Q: What does PBEsol give for cubic TiPdCuIn (No. 216)?
A: The volume is 15 Å³/atom.

Task: estimate the r2SCAN result for orthorhombic AgPaS3 (No. 26).
Answer: states at the Fermi level per eV per atom of its element (Ag 4d) 0.015, states at the Fermi level per eV per atom of its element (Pa 6d) 0.018, states at the Fermi level per eV per atom of its element (Pa 5f) 0.064 and states at the Fermi level per eV per atom of its element (S 3p) 0.025

Q: What does HSE06 give for BaSr(O2)2 (C2/m)?
A: The computed band gap is 4.1 eV.

Task: estimate the MACE-MPA-0 (machine-learned potential) result for CoAl6Ge2 (P-62m) (P-62m order with 42% unlike pairs).
Answer: highest zone-centre vibration of the computed cell 357.6 cm⁻¹

Task: estimate the r2SCAN+U result for a random mixed crystal of (NixMg1−x)2GeO4 (x = 0.875) (No. 227).
Answer: mixing energy -2.4 meV/atom, interaction parameter -0.077 eV per shared site, net spin moment 0.00 μB/atom, density 5.83 g/cm³ and volume above Vegard's law 0.0 %

Task: estimate the r2SCAN result for rhombohedral LaCuAl4Ge2 (No. 166).
Answer: interband ε2 (0.5 eV) 21, interband ε2 (0.75 eV) 16, interband ε2 (1 eV) 13, interband ε2 (1.25 eV) 17, interband ε2 (1.5 eV) 21 and interband ε2 (2 eV) 22

Task: estimate the r2SCAN+D3(BJ) result for a trigonal ordered In0.5Ga0.5As0.25Sb0.75(11-20) slab (No. 156) (t_film = 11.0 Å).
Answer: surface electron affinity 4.0 eV

Task: estimate the HSE06 result for hexagonal SrNiO3 (strontium nickelate) (No. 186) (biaxially strained by -0.75% in the (11-20) plane).
Answer: strain normal to the (11-20) plane 0.300 %

Task: estimate the fully quasi-harmonic phonons in HSE06 (with r2SCAN's k-mesh correction) result for cubic Ga4Si3P3N13 (No. 218).
Answer: mean linear thermal expansion at 300 K in the full quasi-harmonic approximation by HSE06 2.6 10⁻⁶/K

Q: What does r2SCAN give for monoclinic HfV2PtS8 (No. 12)?
A: The lowest optical phonon at the zone centre (negative if imaginary) is -124.5 cm⁻¹.

Q: What does r2SCAN+rVV10 give for the (112) surface of AgTe2Se (I4mm) (ending in AgTe over TeSe)?
A: The work function is 4.6 eV.

Task: estimate the r2SCAN+U+rVV10 result for LiMnBr3 (P21/m).
Answer: exfoliation energy 12.2 meV/Å², exfoliation energy 33 meV/atom, layer ionisation energy 7.36 eV and layer electron affinity 3.21 eV